DFT results

When NaTeF5 (space group Pnma, #62) is calculated with HSE06, the calculated smallest direct gap is 6.91 eV, the calculated Eg^SOC is 6.80 eV and the calculated spin-orbit-corrected direct band-gap energy is 6.80 eV. We ran r²SCAN on Y2Ni2Ga (space group Immm, #71) and found that its elastic constant C44 is 20.4 GPa, its elastic constant C55 is 34.8 GPa and its elastic constant C66 is 58.1 GPa. We ran r2SCAN+rVV10 with HSE06 band edges on Fm-3m NbN(100) on Aea2 Si2CN4(100) (remark: this method failed a lab check: a barrier's change between two metals on one substrate) and found that its n-type Schottky barrier is 3.07 eV and its p-type Schottky barrier is 2.70 eV. We ran r²SCAN on CuZnO(AsO4) (space group Pnnm, #58) and found that its elastic constant C11 is 105 GPa, its elastic constant C12 is 46.0 GPa, its elastic constant C13 is 53.3 GPa, its elastic constant C22 is 101 GPa, its elastic constant C23 is 52.6 GPa and its elastic constant C33 is 185 GPa. We ran r²SCAN on Sc11Ni4In9 (space group Cmmm, #65) and found that its average QTAIM atomic volume of Sc is 12.4 Å3, its average QTAIM atomic volume of Ni is 20.8 Å3 and its average QTAIM atomic volume of In is 28.9 Å3. We ran r²SCAN on Ba2SrGe2 (space group Pnma, #62) and found that its formation enthalpy is -0.60 eV atom⁻¹. When ScIrSi2 (space group Pnma, #62) is calculated with r²SCAN, the mean energy for a set of vacant lattice sites is 1.91 eV. When Ti5Rh6Ge (space group P2/m, #10) is calculated with r²SCAN, the nearest-neighbour bond length d(Rh–Ge) is 2.55 Å, the nearest-neighbour bond length d(Ti–Rh) is 2.56 Å and the shortest Ti–Ti bond length is 2.58 Å. When HfZr2Cu (space group P4/mmm, #123) is calculated with r²SCAN, the G-modulus is 50.5 GPa, the tensile modulus is 131 GPa, the transverse contraction ratio is 0.30, the density ρ is 8.82 g/cc, the bulk modulus under hydrostatic loading is 111 GPa and the Ranganathan–Ostoja-Starzewski anisotropy index is 0.40. When ordered Cs0.5Rb1.5PtH2 (space group Amm2, #38) is calculated with HISS, the bulk modulus B is 16 GPa. We ran r²SCAN on amorphous Fe78B15Zr7 (remark: a learned potential made the glass) and found that its density ρ is 7.342 g/cc and its formation energy per atom (E_form) is 0.021 eV atom⁻¹. When Cs2Er2US6 (space group C2/m, #12) is calculated with r2SCAN+rVV10, the occupation n_5p per Cs atom is 6.0, the occupied Cs 5p band centre relative to the VBM is -8.96 eV, the occupation n_5d per Er atom is 1.8, the occupation n_6d per U atom is 2.3, the occupation n_5f per U atom is 2.8 and the occupied U 5f band centre relative to the VBM is -0.70 eV. When Ta4Ga2CN (space group P-3m1, #164) is calculated with r²SCAN, the nearest-neighbour bond length d(Ta–C) is 2.16 Å, the nearest-neighbour bond length d(Ta–N) is 2.21 Å and the nearest-neighbour bond length d(Ta–Ga) is 2.79 Å. When K2NaPbF8 (space group P2/m, #10) is calculated with r²SCAN, the valence-band effective DOS at room temperature is 1e+21 cm⁻³, the spacing between the uppermost valence band and the next one of like spin is 0.00 eV and the E_VBM − E_VBM(opposite spin) is 0.06 eV. When MnFe2Cl8 (space group C2/m, #12) is calculated with r2SCAN+U+rVV10, the convex hull distance ΔE_hull is 52 meV atom⁻¹ and the density ρ is 2.65 g/cc. We ran r²SCAN on MgZnAl3 (space group P21/m, #11) and found that its bulk modulus B is 67 GPa. We ran r2SCAN+U on NbV3O8 (space group Amm2, #38) and found that its G-modulus is 98 GPa and its tensile modulus is 253 GPa. When HfPt2Zn (space group Pmmn) is calculated with r²SCAN, the ε2^inter(3 eV) is 15 and the ε2^inter(5 eV) is 10. We ran r2SCAN+rVV10 on CuCd2GaSe4 (space group I-42m, #121) and found that its bulk modulus B is 62 GPa. We ran HSE06 on Sb_Sn in TiSn9O20 (space group C2/m, #12) (site 4i at 0.4 0 0.9) and found that its (0/+1) charge transition level above the VBM is 3.25 eV and its (0/+1) charge transition level below the CBM is 0.02 eV. When Mg4InSn4 (space group I4/m) is calculated with r²SCAN, the 450 nm reflectance is 81 %, the 550 nm reflectance is 81 %, the 633 nm reflectance is 83 % and the 650 nm reflectance is 84 %. When BaAg5 (space group P6/mmm, #191) is calculated with r²SCAN, the σ_abs/V for a small spherical nanoparticle in water at λ = 400–700 nm is 52 μm²/μm³ and the σ_abs/V for a small spherical nanoparticle in water at λ = 700–1350 nm is 4.3 μm²/μm³. When CO2 (space group P42/mnm, #136) (at 8 GPa) is calculated with LDA, the effective mass of electrons is 1.39 m0. When La4Pd3Al (space group Pmm2, #25) is calculated with r²SCAN, the occupation n_3p per Al atom is 2.0 and the EF-referenced center of mass of the occupied Al 3p partial DOS is -1.58 eV.